- AuSi4P2 (space group C2/m): SevenNet-0 (machine-learned potential) G_VRH 28.95 GPa, Hill Young's modulus E_H 80.24 GPa, polycrystalline Poisson's ratio ν (Hill average) 0.386, speed of sound (longitudinal, polycrystalline) 5.507 km s⁻¹, polycrystalline shear wave velocity 2.375 km s⁻¹, Debye temperature derived from elastic moduli 309.7 K
- La2Ni4IrSn3 (space group P-4m2): r²SCAN ρλ figure of merit along the worst transport axis 43.1 ×10⁻¹⁶ Ω m², spin polarisation of the current 29 %
- TiZn2Si (space group P4/mmm): PET-OMat-S (machine-learned potential) lowest optical phonon frequency at Γ (imaginary shown as negative) 146.1 cm^-1
- Ti3InN (100) (Pm-3m) contact to InN (11-20) (P63mc): r2SCAN+rVV10 with HSE06 band edges (remark: this method failed a lab check: a barrier's change between two metals on one substrate) E_c − E_F at the interface -0.79 eV, E_F − E_v at the interface 1.48 eV
- FePt4Ag (space group P4/mmm): r²SCAN minimum iron–platinum bond distance d_min 2.66 angstrom, nearest-neighbour spacing d(Ag–Ag) 2.75 angstrom, nearest-neighbour spacing d(Pt–Pt) 2.75 angstrom
- C17H9ClN2O2 (space group P-1): r2SCAN+rVV10 shifted to the HSE06 gap direct absorption onset at α = 1 μm⁻¹ 3.54 eV, calculated offset of the absorption onset above the band gap 0.23 eV, direct absorption onset at α = 10 μm⁻¹ 3.90 eV, direct absorption coefficient at 589 nm 0.00 per μm, maximum theoretical PV efficiency for a 0.5-micrometer-thick absorber (direct absorption only) 1.2 %
- Sr3Al2As4 (space group C2/c): r²SCAN unit-cell parameter a 13.55 angstrom, length of lattice vector b 10.47 angstrom, c lattice constant 6.851 angstrom, D_calc 4.213 g cm⁻³, mean nearest-neighbor separation 2.679 angstrom, β (conventional cell) 90.66 degrees; vs measured: density 4.259 g/cm³ (monoclinic, 200 K, from X-ray cell)
- Ni2Cu5 (space group R-3m): PET-OMat-S (machine-learned potential) cell volume per atom 11.5 Å³ per atom
- RaLaAgTe3 (space group Cmcm): r2SCAN+rVV10 cell volume per atom 35.2 Å³ per atom
- Sb2Se3 (100) (Pnma)/MgSe (100) (Fm-3m) heterostructure: r2SCAN+rVV10 with HSE06 band edges ΔE_v (Sb2Se3 relative to MgSe) 0.0749 eV, ΔE_c (Sb2Se3 relative to MgSe) -1.12 eV
- KBeVTe3 (space group P21/m): r2SCAN+rVV10 average K Bader charge 0.80 e, average Be Bader charge 1.55 e, average V Bader charge 1.18 e, average Te Bader charge -1.18 e
- BiPtSbO6 (space group P-31c): r²SCAN (remark: without LO-TO splitting) highest optical phonon frequency at Γ 667 cm^-1